MoCo6Ga [P4/mmm] by HSE → conventional cell volume (8 atoms) 86.77 Å³, volume per atom 10.85 Å³
SnZr2CGe2 [I-4m2, No. 119] by GGA-PBEsol → conventional cell volume 278.9 Å³, number of atoms in the cell 12, volume per atom 23.24 Å³
ZrVC [C2/m, No. 12] by vdW-DF3-opt1 → unit cell volume 164.2 Å³, number of atoms in the cell 12
LiRh6B4 [P-6m2, No. 187] by r²SCAN → volume of the unit cell 119.6 Å³, number of formula units Z 1
Ba2Zn2In [C2/m, No. 12] by r²SCAN → unit cell volume (Z = 4) 635.6 Å³, volume per atom 31.78 Å³
Bi6Fe4O15 [P1, No. 1] by r²SCAN+U → unit cell volume (25 atoms) 364.8 Å³, volume per atom 14.59 Å³
tetragonal germanium phosphide by LDA → unit cell volume (Z = 2) 68.86 Å³
indium selenide bromide (InSeBr) [C2/m, No. 12] by r²SCAN+rVV10 → cell volume V 370.6 Å³, number of atoms in the cell 12
In3GaNAs3 [Cm, No. 8] by HSE → volume of the conventional unit cell (16 atoms) 373.8 Å³
Zr4SnSiGe2 [Cm, No. 8] by r²SCAN → unit-cell volume 625.5 Å³, number of formula units Z 4
magnesium germanium phosphide (MgGeP2) [I-42d, No. 122] by PET-OMat-S (machine-learned potential) → cell volume (16 atoms) 361.2 Å³
Cu2GeTe3 [Imm2] by LDA → volume of the conventional unit cell 304.6 Å³, number of formula units Z 2
Ni3Mo2O8(TeO3) [C2/m, No. 12] by r²SCAN → unit cell volume (Z = 4) 815.3 Å³
KNdGeS4 [P21, No. 4] by r²SCAN+rVV10 → unit cell volume (Z = 2) 360.4 Å³
2H-tungsten disulfide by rev-vdW-DF2 → unit-cell volume (6 atoms) 107.9 Å³, volume per atom 17.98 Å³
SrIrCuZn [R3m, No. 160] by PET-OMAD-S (machine-learned potential) → cell volume V (hexagonal axes) 248.0 Å³, number of atoms in the cell 12
Fe7Co [Im-3m, No. 229] by GGA-PBEsol → unit cell volume 174.4 Å³, number of formula units Z 2
TaTe5 [Cmcm, No. 63] by optB86b-vdW → volume of the conventional unit cell (24 atoms) 736.3 Å³
Nb8V [C2/m] by GGA-PBEsol → volume of the conventional unit cell (18 atoms) 305.8 Å³, volume per atom 16.99 Å³
LaAu2Cd2 [Fmmm, No. 69] by r²SCAN → conventional cell volume (Z = 4) 469.3 Å³
vacancy-ordered double perovskite rubidium hexachlorotitanate [Fm-3m, No. 225] by GGA-PBEsol → unit cell volume 971.9 Å³, number of atoms in the cell 36
Li2PuAt6 [P-31m, No. 162] by r²SCAN+rVV10 → cell volume (Z = 1) 346.4 Å³
CsMoO3F [Cm, No. 8] by r²SCAN → unit cell volume (12 atoms) 203.8 Å³
CsKGeCl6 [F-43m, No. 216] by r²SCAN → unit cell volume (Z = 4) 1027 Å³